Simulation summary

M-type erbium orthotantalate by DFT (r2SCAN) => cell volume 286.8 Å³, number of formula units Z 4, volume per atom 11.95 Å³